Simulation summary

Crystal; Symmetry; Theory; Remark; Result
Hg2GeSiP4; I-4; r2SCAN+rVV10; -; "unit cell volume 429.3 Å³; number of formula units Z 2"
tetragonal CdSc2Ag; P4/mmm, No. 123; LDA; -; "unit cell volume 77.68 Å³; number of formula units Z 1"
gallium-I; -; SevenNet-0 (machine-learned potential); doubtful: it relaxed to a cell whose proportions differ from the given one's by over 8%; unit cell volume (8 atoms) 162.0 Å³
GaAl3N4; P3m1; PET-MAD-S 1.6+D3(BJ) (machine-learned potential); -; "unit cell volume 84.44 Å³; number of formula units Z 1"